spinel nickel germanate was studied in r2SCAN+DMFT at 600 K with no U on the anions, where its photon energy at which an insulator's absorption reaches 5 per μm by DMFT equals 3.8 eV, its solar absorptance of an insulator's 200 nm film by DMFT equals 3 %, its absorption coefficient at 633 nm by DMFT equals 0.0 per μm, its reflectance at 633 nm by DMFT equals 12 % and its gap of the paramagnet in DMFT's optics equals 2.4 eV.